Simulation summary

We ran DFT-r2SCAN on Mg2AuGe (Pmmn) and found that its Ge quadrupolar coupling constant C_Q (absolute value) is 12.1 MHz and its position of the highest-frequency peak in the germanium NQR spectrum is 2.02 MHz. When MgPd2Ga2 (P4/mbm) is calculated with DFT-r2SCAN, the Pd quadrupolar coupling constant C_Q (absolute value) is 65.0 MHz, the position of the highest-frequency peak in the palladium NQR spectrum is 19.4 MHz, the V_zz(Ga) is 3.28 ×10²¹ V/m², the η_Q(Ga) is 0.94, the Ga quadrupolar coupling constant C_Q (absolute value) is 13.6 MHz and the position of the highest-frequency peak in the gallium NQR spectrum is 7.70 MHz.